Computed values

crystal	symmetry	method	energy above the ground-state hull [meV/atom]	E_coh [eV atom⁻¹]	D(EF) [per eV per atom]	band value of the electronic specific heat coefficient [mJ/(mol K²)]	theoretical density [g/cm3]	formation energy with SOC [eV atom⁻¹]
La2Rh4PtSb3	P-4m2	r²SCAN	51	5.15	0.54	12.7	9.92	-0.848